## trigonal Ba2 Ga1 Sn3 (P3m1), element: Ga
r2SCAN, harmonic results
ratio of the lowest phonon gap's upper edge to its lower (1 if there is no gap) by r2SCAN: 1
zero-point energy by r2SCAN: 17.9 meV per atom
vibrational entropy at 298 K by r2SCAN: 282.6 J/(mol K)
mean frequency of Ga's vibrations by r2SCAN: 115 cm⁻¹
mean force constant of Ga by r2SCAN: 68 N/m
root-mean-square displacement of Ga along one axis at 0 K by r2SCAN: 0.0547 Å

## LiTb4Ga6Al6 (Im-3m)
PBEsol, quasi-harmonic to first order, at constant pressure, with the electrons' part, if any results
heat capacity at constant pressure at 300 K by PBEsol: 406 J/(mol K)

## tetragonal Cd1 Mg1 S2 (I4̄2d)
DFT (PBEsol) results
lowest optical phonon at the zone centre (negative if imaginary): 63.35 cm⁻¹
mean electronic relative permittivity: 5.008
mean linear thermal expansion coefficient at 300 K: 3.364 10⁻⁶/K
mean Grüneisen parameter at 300 K: 0.380
heat capacity at constant pressure at 300 K: 90.24 J/(mol K)
entropy at 298.15 K: 125.08 J/(mol K)

## orthorhombic Ge2 Ni1 Zr3 (Pnma)
DFT (r2SCAN) results
energy above hull: 31 meV/atom
cohesive energy: 5.72 eV/atom
states at Fermi level: 0.56 per eV per atom
unenhanced Sommerfeld coefficient: 7.92 mJ/(mol K²)
density: 7.22 g/cm³

## tetragonal Ge6 Ir4 Sr1 (I4̄2m)
DFT (r2SCAN) results
energy above hull: 10 meV/atom
cohesive energy: 5.34 eV/atom
states at Fermi level: 0.16 per eV per atom
unenhanced Sommerfeld coefficient: 4.2 mJ/(mol K²)
density: 10.77 g/cm³
formation energy with spin-orbit coupling: -0.451 eV/atom

## TiCuGaAl (Pmmm), on the lattice of HfCuGaAl
PBEsol+DMFT results
electronic heat capacity coefficient γ: 5.144 mJ/(mol K²)

## hexagonal Nb1 Ni3 (P6₃/mmc)
PBEsol+DMFT results
electronic heat capacity coefficient γ: 6.484 mJ/(mol K²)

## NiPt3 (Pmm2)
DFT (r2SCAN) results
energy above hull: 93 meV/atom
cohesive energy: 5.43 eV/atom
states at Fermi level: 1.12 per eV per atom
unenhanced Sommerfeld coefficient: 10.60 mJ/(mol K²)
density: 18.41 g/cm³
formation energy with spin-orbit coupling: -0.002 eV/atom

## rhombohedral Bi2 C1 Zr2 (R3̄m)
r2SCAN+rVV10 results
energy above hull: 9 meV/atom
cohesive energy: 5.63 eV/atom
states at Fermi level: 0.32 per eV per atom
unenhanced Sommerfeld coefficient: 3.80 mJ/(mol K²)
density: 8.98 g/cm³
formation energy with spin-orbit coupling: -0.668 eV/atom

## Sc2TiC2 (C2/c)
PBEsol+DMFT results
electronic heat capacity coefficient γ: 7.060 mJ/(mol K²)

## ScPd4Ga2Al (R-3m)
DFT (r2SCAN) results
energy above hull: 43 meV/atom
cohesive energy: 4.52 eV/atom
states at Fermi level: 0.40 per eV per atom
unenhanced Sommerfeld coefficient: 7.60 mJ/(mol K²)
density: 8.72 g/cm³

## orthorhombic Ag3 La2 (Fdd2)
DFT (r2SCAN) results
energy above hull: 72 meV/atom
cohesive energy: 3.51 eV/atom
states at Fermi level: 1.04 per eV per atom
unenhanced Sommerfeld coefficient: 12.20 mJ/(mol K²)
density: 7.78 g/cm³

## trigonal Ge1 Nb2 S1 Te1 (P3m1)
PBEsol+DMFT results
electronic heat capacity coefficient γ: 5.075 mJ/(mol K²)

## orthorhombic Ir1 Mo1 Pt2 (Pmm2)
DFT (r2SCAN) results
energy above hull: 84 meV/atom
cohesive energy: 6.28 eV/atom
states at Fermi level: 0.67 per eV per atom
unenhanced Sommerfeld coefficient: 6.36 mJ/(mol K²)
density: 18.83 g/cm³
formation energy with spin-orbit coupling: -0.235 eV/atom

## Ba2RhCu (Amm2)
DFT (r2SCAN) results
energy above hull: 56 meV/atom
cohesive energy: 3.50 eV/atom
states at Fermi level: 0.24 per eV per atom
unenhanced Sommerfeld coefficient: 2.32 mJ/(mol K²)
density: 6.09 g/cm³

## trigonal Ag1 Au1 Co6 In4 (P3m1)
PBEsol+DMFT results
electronic heat capacity coefficient γ: 44.32 mJ/(mol K²)

## tetragonal Ce1 Ge1 Ti1 (P4/nmm)
DFT (r2SCAN) results
energy above hull: 20 meV/atom
cohesive energy: 4.88 eV/atom
states at Fermi level: 1.13 per eV per atom
unenhanced Sommerfeld coefficient: 7.95 mJ/(mol K²)
density: 6.35 g/cm³
observed: Sommerfeld coefficient = 270 mJ/(mol K²) (tetragonal, heavy-fermion, low-temperature constant C/T, specific heat)

## tetragonal Bi2 Cl1 O4 Tb1 (P4/mmm)
DFT (r2SCAN) results
isochoric heat capacity (50 K): 48.0 J/(mol K)
isochoric heat capacity (100 K): 93.6 J/(mol K)
isochoric heat capacity (200 K): 146.4 J/(mol K)
isochoric heat capacity (298 K): 170.4 J/(mol K)
isochoric heat capacity (600 K): 191.2 J/(mol K)
isochoric heat capacity (1000 K): 196.0 J/(mol K)

## ZnPd3 (P63/mmc)
PBEsol+DMFT results
electronic heat capacity coefficient γ: 4.080 mJ/(mol K²)

## tetragonal Ag6 In1 Mg2 (P4₂/mnm)
DFT (r2SCAN) results
energy above hull: 8 meV/atom
cohesive energy: 2.68 eV/atom
states at Fermi level: 0.28 per eV per atom
unenhanced Sommerfeld coefficient: 6.03 mJ/(mol K²)
density: 8.30 g/cm³

## tetragonal Mg2 Nb1 Pd3 (P4/mmm)
DFT (r2SCAN) results
energy above hull: 36 meV/atom
cohesive energy: 4.25 eV/atom
states at Fermi level: 0.38 per eV per atom
unenhanced Sommerfeld coefficient: 5.40 mJ/(mol K²)
density: 8.10 g/cm³

## monoclinic Co1 Sc1 Zr1 (Cm)
DFT (r2SCAN) results
energy above hull: 120 meV/atom
cohesive energy: 4.93 eV/atom
states at Fermi level: 0.86 per eV per atom
unenhanced Sommerfeld coefficient: 6.09 mJ/(mol K²)
density: 5.64 g/cm³

## hexagonal C2 Ga1 Mo4 P1 (P6̄m2)
PBEsol+DMFT results
electronic heat capacity coefficient γ: 12.424 mJ/(mol K²)

## cubic C1 Hf2 (Fd3̄m)
DFT (PBEsol) results
lowest optical phonon at the zone centre (negative if imaginary): 127.1 cm⁻¹
mean linear thermal expansion coefficient at 300 K: 4.459 10⁻⁶/K
mean Grüneisen parameter at 300 K: 0.983
heat capacity at constant pressure at 300 K: 61.98 J/(mol K)
entropy at 298.15 K: 79.38 J/(mol K)